r²SCAN+U predicts that LiMnFeF₆ (P321) has an effective density of states at the valence band edge at 300 K of 1.2e+20 per cm³, a ΔE to next VB (same spin) of 0.00 eV and an energy spacing ΔE between the α- and β-spin valence-band tops of 2.07 eV.

DFT (r2SCAN) gives La3EuZr4O14 (R-3m) an effective density of states at the valence band edge at 300 K of 5e+20 per cm³, a ΔE to next VB (same spin) of 0.08 eV and an energy spacing ΔE between the α- and β-spin valence-band tops of 0.22 eV.